First-principles data

Crystal; Space group; Method; Resistivity at 300 K (a) [μΩ cm]; Resistivity at 300 K (b) [μΩ cm]; Resistivity at 300 K (c) [μΩ cm]
La3Sn7; Cmmm; PBEsol+SOC; 40; 79; 60